Computed values

Task: estimate the r2SCAN meta-GGA result for Hf3CoIn [P21/m].
Answer: mean Hf Bader volume 17.8 Å^3, mean Co Bader volume 19.3 Å^3 and mean In Bader volume 26.4 Å^3

Task: estimate the DFT (PBEsol) result for Li2GaScO4 [P2/m] (remark: doubtful).
Answer: harmonic average of the effective mass of holes over crystal directions 1.444 m0

Task: estimate the HSE12s result for Cd₄HgSSe₄ [R3m, #160].
Answer: lowest Γ-point phonon frequency excluding acoustic modes (imaginary reported as negative) 22.68 cm⁻¹

Q: What does r2SCAN+SOC give for Sn₄Ga₂Mn₆Y [P6/mmm, #191]?
A: The magnetocrystalline anisotropy K is -0.64 MJ/m³, the magnetic anisotropy ΔE is -0.16 meV per magnetic atom and the spin contribution to the magnetization is 1.01 T.

Task: estimate the r2SCAN meta-GGA result for Hf6N [P-31m].
Answer: shortest Hf–N bond length 2.24 Å

Task: estimate the DFT (PBEsol) result for Zn₂CuTa₃ [P4/mmm, #123].
Answer: mean density of states in a window of roughly ±0.2 eV centred on EF 0.548 states/eV per atom

Q: What does r2SCAN meta-GGA give for Sc10Si3As3 [P-62m]?
A: The arsenic 4p occupation number per atom is 4.0 and the occupied As 4p band center relative to the Fermi level is -3.78 eV.

Q: What does r2SCAN+rVV10+SOC give for Zr₃C₂N [I4/mmm, #139]?
A: The calculated band-gap energy is 0.00 eV.

Task: estimate the r2SCAN+rVV10 result for the WC-type ZrTe(112̄0)/rhombohedral AgInO₂(112̄0) interface.
Answer: closest atomic contact across the interface 1.88 Å and interface dipole Δ -0.436 eV

Task: estimate the r2SCAN meta-GGA result for PdTiB [Cmcm, #63].
Answer: mean Bader charge on titanium atoms 1.56 e, mean Bader charge on palladium atoms -0.62 e and mean Bader charge on boron atoms -0.93 e

Q: What does HSE06+SOC give for holes in LaInSe2 [Amm2]?
A: The maximum power factor divided by relaxation time at 300 K is 5.1 ×10¹⁰ W/(m K² s), the maximum power factor divided by relaxation time at 600 K is 19 ×10¹⁰ W/(m K² s) and the maximum power factor divided by relaxation time at 900 K is 39 ×10¹⁰ W/(m K² s).

Q: What does r2SCAN+rVV10 give for Ga₀.₄₁In₀.₃₁Ge₀.₁₅Sn₀.₁₃O₁.₆₄ glass (remark: a learned potential made the glass)?
A: The Cahill minimum lattice thermal conductivity at 300 K is 0.96 W/m·K, the glass-limit thermal conductivity from Cahill's formula for T ≫ ΘD is 1.1 W/m·K, the longitudinal elastic wave speed is 5.15 km s⁻¹ and the transverse sound velocity vt is 2.61 km s⁻¹.